Calculations on orthorhombic CsRbSrH4 (space group Cmcm, #63) with PET-OMat-S (machine-learned potential) yield a shear modulus (VRH average) of 8.06 GPa, a polycrystalline Young's modulus (Hill) of 20.58 GPa, a νH of 0.276, a polycrystalline longitudinal sound velocity of 3.010 km/s, an aggregate shear-wave velocity VS of 1.674 km/s and a Debye temperature derived from elastic moduli of 188.4 K.

Calculations on cubic ScZrP2 (space group Fd-3m, #227) with MACE-MPA-0 (machine-learned potential) yield a shear modulus (VRH average) of 82.48 GPa, a polycrystalline Young's modulus (Hill) of 198.1 GPa, a highest Γ-point phonon frequency of the simulation cell of 348.0 cm-1, a relative energy E_rel (reference: R-3m ordering) of 0.870 meV per atom, a νH of 0.201 and a polycrystalline longitudinal sound velocity of 7.002 km/s.

With SevenNet-l3i5 (machine-learned potential), we obtain for orthorhombic Mn2Fe2PdNi5 (space group Pmmm, #47) a shear modulus (VRH average) of 47.05 GPa, a polycrystalline Young's modulus (Hill) of 129.2 GPa, a highest Γ-point phonon frequency of the simulation cell of 271.6 cm-1, a νH of 0.373, a polycrystalline longitudinal sound velocity of 5.168 km/s and an aggregate shear-wave velocity VS of 2.322 km/s.

Calculations on rhombohedral In4Al3P4Bi3 (space group R3m, #160) with PBEsol yield a shear modulus (VRH average) of 22.74 GPa, a polycrystalline Young's modulus (Hill) of 59.74 GPa, a single-crystal elastic constant C11 of 87.50 GPa, a single-crystal elastic constant C12 of 39.23 GPa, a single-crystal elastic constant C13 of 32.11 GPa and a single-crystal elastic constant C33 of 98.61 GPa.

Calculations on rock-salt SrO (space group Fm-3m) with r2SCAN yield a shear modulus (VRH average) of 59.95 GPa, a polycrystalline Young's modulus (Hill) of 148.2 GPa, a single-crystal elastic constant C11 of 185.0 GPa, a single-crystal elastic constant C12 of 47.94 GPa and a single-crystal elastic constant C44 of 54.83 GPa. As measured, SrO (Fm-3m) has a shear modulus of 58.7 GPa, a Young's modulus of 143 GPa (cubic, 293 K, polycrystal average from single-crystal data), a C11 of 160.1 GPa (rock salt, single crystal), a C12 of 43.5 GPa (rock salt, single crystal) and a C44 of 59.3 GPa (single crystal, 240 K).

Calculations on tetragonal AuCu2GaS4 (space group I-42m, #121) with PET-OMat-S (machine-learned potential) yield a shear modulus (VRH average) of 17.04 GPa, a polycrystalline Young's modulus (Hill) of 47.56 GPa, a single-crystal elastic constant C11 of 88.61 GPa, a single-crystal elastic constant C12 of 74.89 GPa, a single-crystal elastic constant C13 of 68.16 GPa and a single-crystal elastic constant C33 of 85.45 GPa.

Calculations on CaNi2Si (space group Pmmn) with PET-OMat-S (machine-learned potential) yield a shear modulus (VRH average) of 29.93 GPa, a polycrystalline Young's modulus (Hill) of 78.82 GPa, a νH of 0.317, a polycrystalline longitudinal sound velocity of 4.951 km/s, an aggregate shear-wave velocity VS of 2.565 km/s and a Debye temperature derived from elastic moduli of 332.9 K.

Calculations on Cu3SbTe4 (space group C2/m) with MACE-MPA-0 (machine-learned potential) yield a shear modulus (VRH average) of 11.37 GPa, a polycrystalline Young's modulus (Hill) of 31.40 GPa, a highest Γ-point phonon frequency of the simulation cell of 181.4 cm-1, a νH of 0.381, a polycrystalline longitudinal sound velocity of 2.897 km/s and an aggregate shear-wave velocity VS of 1.270 km/s.

Calculations on tetragonal ordered Cd2Se0.5S0.5Po (space group I-4, #82) with LDA yield a shear modulus (VRH average) of 12.45 GPa, a polycrystalline Young's modulus (Hill) of 34.74 GPa, a highest Γ-point phonon frequency of the simulation cell of 290.1 cm-1, a νH of 0.396, a polycrystalline longitudinal sound velocity of 3.255 km/s and an aggregate shear-wave velocity VS of 1.353 km/s.

With EAM (force field), we obtain for Co4Pd3Ni3 (space group P3m1) a shear modulus (VRH average) of 55.77 GPa, a polycrystalline Young's modulus (Hill) of 149.9 GPa, a single-crystal elastic constant C11 of 246.8 GPa, a single-crystal elastic constant C12 of 140.6 GPa, a single-crystal elastic constant C13 of 102.4 GPa and a single-crystal elastic constant C33 of 259.3 GPa.

With SevenNet-0+D3(BJ) (machine-learned potential), we obtain for rhombohedral ZrTeHI (space group R3m, #160) a shear modulus (VRH average) of 17.38 GPa, a polycrystalline Young's modulus (Hill) of 44.47 GPa, a single-crystal elastic constant C11 of 68.61 GPa, a single-crystal elastic constant C12 of 25.75 GPa, a single-crystal elastic constant C13 of 13.11 GPa and a single-crystal elastic constant C33 of 63.15 GPa.

With rVV10, we obtain for KH4WNS4 (space group I-4) a shear modulus (VRH average) of 3.11 GPa, a polycrystalline Young's modulus (Hill) of 8.72 GPa, a single-crystal elastic constant C11 of 17.44 GPa, a single-crystal elastic constant C12 of 13.71 GPa and a single-crystal elastic constant C13 of 10.86 GPa.

With PET-MAD-S 1.6 (machine-learned potential), we obtain for monoclinic Pd3PtIn4 (space group Pm, #6) a shear modulus (VRH average) of 34.64 GPa, a polycrystalline Young's modulus (Hill) of 93.78 GPa, a νH of 0.354, a polycrystalline longitudinal sound velocity of 3.719 km/s, an aggregate shear-wave velocity VS of 1.769 km/s and a Debye temperature derived from elastic moduli of 225.0 K.

With r2SCAN, we obtain for rhombohedral RbBrF6 (rubidium hexafluorobromate(V)) (space group R-3m, #166) a shear modulus (VRH average) of 7.37 GPa, a polycrystalline Young's modulus (Hill) of 19.38 GPa, a single-crystal elastic constant C11 of 31.76 GPa, a single-crystal elastic constant C12 of 12.22 GPa and a single-crystal elastic constant C13 of 8.98 GPa.

With PET-OMat-S (machine-learned potential), we obtain for triclinic Mg2ZnCd3Se6 (space group P1, #1) a shear modulus (VRH average) of 16.89 GPa, a polycrystalline Young's modulus (Hill) of 45.08 GPa, a highest Γ-point phonon frequency of the simulation cell of 271.0 cm-1, a MgZn2Se3–MgCd2Se3 mixing energy (Cmc21 endmembers as reference) of 3.278 meV per atom, a νH of 0.334 and a polycrystalline longitudinal sound velocity of 3.837 km/s.

Calculations on orthorhombic Cu2CdHfSe4 (space group Ama2, #40) with SevenNet-0 (machine-learned potential) yield a shear modulus (VRH average) of 11.53 GPa, a polycrystalline Young's modulus (Hill) of 31.48 GPa, a highest Γ-point phonon frequency of the simulation cell of 228.0 cm-1, a relative energy E_rel (reference: I-42m ordering) of 15.04 meV per atom, a νH of 0.365 and a polycrystalline longitudinal sound velocity of 2.982 km/s.

With PBEsol, we obtain for tetragonal Cs2Rb2OI2 (space group I4/mmm, #139) a shear modulus (VRH average) of 4.68 GPa, a polycrystalline Young's modulus (Hill) of 12.37 GPa, a single-crystal elastic constant C11 of 25.59 GPa, a single-crystal elastic constant C12 of 6.91 GPa, a single-crystal elastic constant C13 of 4.81 GPa and a single-crystal elastic constant C33 of 20.83 GPa.

With SevenNet-0 (machine-learned potential), we obtain for rhombohedral Y3Ru4Sb (space group R-3m, #166) a shear modulus (VRH average) of 32.57 GPa, a polycrystalline Young's modulus (Hill) of 90.24 GPa, a single-crystal elastic constant C11 of 177.8 GPa, a single-crystal elastic constant C12 of 116.4 GPa, a single-crystal elastic constant C13 of 105.4 GPa and a single-crystal elastic constant C33 of 172.2 GPa.

Calculations on hexagonal Ba3As2P (space group P-62m, #189) with PBEsol yield a shear modulus (VRH average) of 17.72 GPa, a polycrystalline Young's modulus (Hill) of 46.09 GPa, a single-crystal elastic constant C11 of 58.00 GPa, a single-crystal elastic constant C12 of 29.91 GPa and a single-crystal elastic constant C13 of 28.13 GPa.

Calculations on cubic CoIn2 (space group Fm-3m, #225) (in the PdIn2 lattice) with PET-OMat-S (machine-learned potential) yield a shear modulus (VRH average) of 22.01 GPa, a polycrystalline Young's modulus (Hill) of 56.18 GPa, a single-crystal elastic constant C11 of 73.91 GPa, a single-crystal elastic constant C12 of 25.77 GPa, a single-crystal elastic constant C44 of 20.73 GPa and a νH of 0.276.

With optB86b-vdW, we obtain for cubic Ir4Sn3Pb5 (space group P-43m, #215) a shear modulus (VRH average) of 27.05 GPa, a polycrystalline Young's modulus (Hill) of 74.54 GPa, a highest Γ-point phonon frequency of the simulation cell of 150.3 cm-1, a νH of 0.378, a polycrystalline longitudinal sound velocity of 3.291 km/s and an aggregate shear-wave velocity VS of 1.457 km/s.

Calculations on monoclinic WPt2S4Te2 (space group C2/m, #12) with PET-OMat-S (machine-learned potential) yield a shear modulus (VRH average) of 18.14 GPa, a polycrystalline Young's modulus (Hill) of 43.71 GPa, a νH of 0.205, a polycrystalline longitudinal sound velocity of 2.584 km/s, an aggregate shear-wave velocity VS of 1.574 km/s and a Debye temperature derived from elastic moduli of 179.1 K.

Calculations on rhombohedral ordered Hg0.4Zn0.6S0.2Te0.8 (space group R3m, #160) with PET-MAD-S 1.6 (machine-learned potential) yield a shear modulus (VRH average) of 18.10 GPa, a polycrystalline Young's modulus (Hill) of 47.98 GPa, a single-crystal elastic constant C11 of 68.41 GPa, a single-crystal elastic constant C12 of 31.66 GPa, a single-crystal elastic constant C13 of 30.98 GPa and a single-crystal elastic constant C33 of 92.19 GPa.

Calculations on triclinic TaNb2Mo3Co15Pt3 (space group P1, #1) with PET-OMat-S (machine-learned potential) yield a shear modulus (VRH average) of 117.8 GPa, a polycrystalline Young's modulus (Hill) of 301.4 GPa, a highest Γ-point phonon frequency of the simulation cell of 279.2 cm-1, a TaMoCo5Pt–NbMoCo5Pt mixing energy (P1 endmembers as reference) of 0.082 meV per atom, a νH of 0.279 and a polycrystalline longitudinal sound velocity of 5.717 km/s.